crystal  space group  functional  volume of the conventional unit cell (Z = 2) [Å³]
NaSrMgGaSe4  I-4, tetragonal  r2SCAN meta-GGA  418.6